Simulation summary

Compound, Symmetry, System, experiment, Theory, Remark, Result
Y8As3PSe3, R-3m, -, -, r²SCAN+rVV10, -, E_above_hull 39 meV per atom; E_coh 5.54 eV atom⁻¹; total density of states (TDOS) at EF 0.45 per eV per atom; Sommerfeld parameter γ from the bare DOS at EF 16.1 mJ/(mol K²); ρ 5.31 g/cc
scandium monoselenide (ScSe), P6_3/mmc, -, -, PBEsol, -, entropy at 298.15 K 63.82 J/(mol K)
amorphous Fe67B20Hf13, -, -, -, r2SCAN, a learned potential made the glass, vibrational entropy at 300 K 3.21 k_B per atom; zero-point energy 46.8 meV per atom
Sr3Au2In3, Cmcm, -, -, r2SCAN, -, E_above_hull 52 meV per atom; E_coh 3.09 eV atom⁻¹; total density of states (TDOS) at EF 0.67 per eV per atom; Sommerfeld parameter γ from the bare DOS at EF 12.64 mJ/(mol K²); ρ 7.22 g/cc; formation energy with SOC -0.678 eV atom⁻¹
Nb3Al2C, P4_132, -, -, "r²SCAN, harmonic, at constant volume", -, CV(298 K) from r2SCAN harmonic phonons 125.4 J/(mol K)
Y2AgAu, Fm-3m, -, -, PBEsol, -, mean coefficient of linear thermal expansion at T = 300 K 13.53 10⁻⁶/K; macroscopic Grüneisen parameter at 300 K 1.913; CP(T = 300 K) 102.04 J/(mol K); entropy at 298.15 K 195.88 J/(mol K)
Pd12Cu6Sb, R-3, -, -, r2SCAN, -, E_above_hull 32 meV per atom; E_coh 4.10 eV atom⁻¹; total density of states (TDOS) at EF 0.59 per eV per atom; Sommerfeld parameter γ from the bare DOS at EF 26.6 mJ/(mol K²); ρ 10.95 g/cc; formation energy with SOC -0.145 eV atom⁻¹
MgZnTi2O6, R3, -, -, "a learned potential, quasi-harmonic to first order, at constant pressure, without any electrons' part, on a structure that the potential relaxed and DFT didn't", -, heat capacity at constant pressure at 300 K by a learned potential 187 J/(mol K)
Au4In3Ga4, Immm, -, -, r2SCAN, -, E_above_hull 99 meV per atom; E_coh 3.10 eV atom⁻¹; total density of states (TDOS) at EF 0.34 per eV per atom; Sommerfeld parameter γ from the bare DOS at EF 8.7 mJ/(mol K²); ρ 10.62 g/cc; formation energy with SOC -0.178 eV atom⁻¹
WMoSiGe3, Cm, -1% [100] uniaxial strain, -, PBEsol+DMFT, -, Sommerfeld coefficient 1.842 mJ/(mol K²)
TiPt5Zn4, P4/mmm, -, -, r2SCAN, -, E_above_hull 24 meV per atom; E_coh 4.61 eV atom⁻¹; total density of states (TDOS) at EF 0.35 per eV per atom; Sommerfeld parameter γ from the bare DOS at EF 8.2 mJ/(mol K²); ρ 14.81 g/cc; formation energy with SOC -0.688 eV atom⁻¹
Nb3Ru, Fm-3m, -, -, r2SCAN, -, E_above_hull 14 meV per atom; E_coh 6.63 eV atom⁻¹; total density of states (TDOS) at EF 0.57 per eV per atom; Sommerfeld parameter γ from the bare DOS at EF 5.36 mJ/(mol K²); ρ 9.48 g/cc
BaCd11, I4_1/amd, -, "density 8.2 g/cm³ (BaCd11 type, directly measured)", r2SCAN, -, E_above_hull 0.0 meV per atom; E_coh 1.35 eV atom⁻¹; total density of states (TDOS) at EF 0.20 per eV per atom; Sommerfeld parameter γ from the bare DOS at EF 5.8 mJ/(mol K²); ρ 8.09 g/cc
MgFeGa, Cmcm, -, -, "PET-OMat, harmonic, at constant volume, on a structure that the potential relaxed and DFT didn't", -, "constant-volume heat capacity CV at 298 K (MLIP, harmonic approximation) 69.9 J/(mol K)"
NaPd3H2, Cmmm, -, -, "PBEsol, harmonic, at constant volume", -, isochoric heat capacity at T = 298 K from harmonic lattice dynamics (DFT-PBEsol) 121.8 J/(mol K)
YMnW2O8, P2, -, -, "harmonic phonons (r²SCAN+U, with PBEsol+U's Born charges)", -, r2SCAN+U top-to-bottom frequency ratio of the first phonon gap (1 if gapless) 1.03; zero-point energy (r2SCAN+U) 68.0 meV per atom; vibrational entropy at 298 K (r2SCAN+U) 234 J/(mol K); phonon heat capacity at 298 K in the harmonic approximation (r2SCAN+U) 227 J/(mol K)
LiPt3B, P-62m, -, -, r2SCAN, -, E_above_hull 0.0 meV per atom; E_coh 5.52 eV atom⁻¹; total density of states (TDOS) at EF 0.32 per eV per atom; Sommerfeld parameter γ from the bare DOS at EF 3.80 mJ/(mol K²); ρ 14.54 g/cc; formation energy with SOC -0.526 eV atom⁻¹
ZrNbN2, P4/mmm, under +3.38% shear between [110] and [001], -, PBEsol+DMFT, -, Sommerfeld coefficient 4.684 mJ/(mol K²)
(110)-oriented WRh surface, P4/mmm, 9.7 Å thick, -, PBEsol+DMFT, -, Sommerfeld coefficient 4.842 mJ/(mol K²)
Sc2FeGa, P4/mmm, -, -, r2SCAN, -, E_above_hull 123 meV per atom; E_coh 4.23 eV atom⁻¹; total density of states (TDOS) at EF 0.72 per eV per atom; Sommerfeld parameter γ from the bare DOS at EF 6.80 mJ/(mol K²); ρ 5.05 g/cc
(110)-oriented Nb2CrRuN2 surface, P4mm, 4.3 Å thick, -, PBEsol+DMFT, -, Sommerfeld coefficient 12.594 mJ/(mol K²)
ruthenium monoboride (RuB), Immm, -, -, r2SCAN, -, lowest optical-branch frequency at the BZ center (negative for an imaginary mode) 206.0 1/cm; mean coefficient of linear thermal expansion at T = 300 K 5.584 10⁻⁶/K; macroscopic Grüneisen parameter at 300 K 1.668; CP(T = 300 K) 37.58 J/(mol K); entropy at 298.15 K 33.90 J/(mol K)
NbVW2, Fm-3m, -, -, PBEsol+DMFT, -, Sommerfeld coefficient 6.940 mJ/(mol K²)
V2ZnAl, P4/mmm, -, -, r2SCAN, -, E_above_hull 0.0 meV per atom; E_coh 3.85 eV atom⁻¹; total density of states (TDOS) at EF 0.33 per eV per atom; Sommerfeld parameter γ from the bare DOS at EF 3.08 mJ/(mol K²); ρ 5.65 g/cc